Simulation summary

Formula  Space group  Theory  Unit cell volume [Å³]  Number of formula units Z
Au4Al5Ga3  P-43m, #215  PBEsol  217.6  1
NbO2(ClO2)  Ima2, #46  r²SCAN+rVV10  348.5  4